Simulation summary

| compound | space group | method | unit cell volume (16 atoms) [Å³] |
|---|---|---|---|
| SrCa₃Te₂S₂ | #65 | r²SCAN | 467.0 |